First-principles data

Compound, Symmetry, Functional, Remark, Total spin moment [μB/formula unit]
Eu(SO4)Cl, P21/c, r²SCAN, -, 6.00
Cu2IrO4, Imma, r²SCAN, -, 0.82
barium gadolinium palladium oxide BaGd2PdO5, #127, HSE06, other calculations of this phase find no net moment, 14.00
copper scandium selenide CuScSe2, #12, r²SCAN, -, 0.00
Cu-Co-Al compound Cu4CoAl5, #123, PBEsol, -, 0.38
C5SbTi6, #164, r²SCAN, the magnetic order is undecided, 0.50
cobalt platinum nickel nitride CoPtNi2N, #123, PBEsol, not the ground state, 0.00
inverse Heusler AlCoTi2, -, PBEsol, another spin order may be lower, 2.0
scandium copper oxide Sc2CuO4, #130, HISS, not the ground state, 1.00
CaGaN3Si, #26, r²SCAN, -, 0.00
chromium manganese oxide CrMnO4, #65, LAK, other calculations of this phase find no net moment, 1.00
barium strontium nickel fluoride BaSrNiF6, #156, SCAN+rVV10, another spin order may be lower, 2.00
Ti-Cr-In compound Ti4Cr2In5, #10, r²SCAN, -, 0.00
Ti-W-Co-Cu compound TiWCoCu, #6, PBEsol, doubtful, 0.10
Mg-Zr compound MgZr2, #166, r²SCAN, -, 0.00
AgHgInS3SeZn, #1, r²SCAN, -, 0.00
hafnium mercury boride Hf3Hg2B4, #164, LDA, -, 0.00
lithium gold bromide Li2AuBr3, #166, r2SCAN+rVV10, -, 0.00
Ge3S8Si, #81, optB86b-vdW, -, 0.00
Au2AgGa, P63/mmc, r²SCAN, -, 0.00
SrLa2Ge2Si, Cmcm, r²SCAN, -, 0.00
cesium silver zirconium telluride CsAgZrTe3, #63, r²SCAN, -, 0.00
ZrMnAl, Cmcm, r²SCAN, -, 0.41
FeMnNS, #33, r²SCAN, -, 0.00